DFT results

compound & space group & functional & remark & total magnetic moment per formula unit [μB] \\
\hline
Na$_6$UMo$_4$O$_{18}$ & P$\bar{1}$, No. 2 & r2SCAN meta-GGA & - & 0.00 \\
PtSnSi & R$\bar{3}$m, No. 166 & GGA-PBEsol & - & 0.00 \\
Be$_2$Au$_4$O$_5$(OH)$_3$F$_3$ & P2$_1$/m, No. 11 & r2SCAN+rVV10 & - & 0.00 \\
KLi$_2$BO$_3$ & Amm2, No. 38 & r2SCAN meta-GGA & - & 0.00 \\
Cs$_2$NiVBr$_6$ & Fm$\bar{3}$m, No. 225 & r2SCAN+U+rVV10 & - & 5.0 \\
CrCuTe4 & P2/m & HSEsol & other calculations of this phase find no net moment & 3.04 \\
Ba3SrSb2O9 & P63/m & r2SCAN meta-GGA & - & 0.00 \\
hexagonal Mn$_3$Ge & P6$_3$/mmc, No. 194 & r2SCAN0 & - & 4.3 \\